First-principles data

Within r²SCAN+rVV10, YAlSe3 [Ama2] is found to have a calculated energy band gap of an isolated layer of 2.33 eV.